DFT results

Within PBEsol, Reuss's bound at 300 K, TmMgZn2 (Fm-3m) is found to have a bulk modulus in the Reuss approximation at 300 K calculated with the PBEsol functional of 65.4 GPa.
Within PBEsol, Reuss's bound at 300 K, L12 NaPb3 is found to have a bulk modulus in the Reuss approximation at 300 K calculated with the PBEsol functional of 35 GPa.
Within PBEsol, Reuss's bound at 300 K, Al5B4Mo4Ni3 (Pmmm, No. 47) is found to have a bulk modulus in the Reuss approximation at 300 K calculated with the PBEsol functional of 201.7 GPa.
Within PBEsol, Reuss's bound at 300 K, AuCdHo (P-62m, No. 189) is found to have a bulk modulus in the Reuss approximation at 300 K calculated with the PBEsol functional of 89.8 GPa.
Within PBEsol, Reuss's bound at 300 K, AlGe2Ho2 (Immm, No. 71) is found to have a bulk modulus in the Reuss approximation at 300 K calculated with the PBEsol functional of 84.6 GPa.
Within PBEsol, Reuss's bound at 300 K, CaCu4P4Pr2 (P-3m1, No. 164) is found to have a bulk modulus in the Reuss approximation at 300 K calculated with the PBEsol functional of 92.1 GPa.
Within PBEsol, Reuss's bound at 300 K, AuBa2Bi (Fm-3m, No. 225) is found to have a bulk modulus in the Reuss approximation at 300 K calculated with the PBEsol functional of 32.1 GPa.
La2SnTe3 (P42/nmc) was studied in PBEsol, Reuss's bound at 300 K, where its bulk modulus in the Reuss approximation at 300 K calculated with the PBEsol functional equals 54.1 GPa.